YScIn2N4 in P-42m | rSCAN | mixing enthalpy with respect to P-43m YSc3N4 and P-43m YIn3N4: -0.227 meV atom⁻¹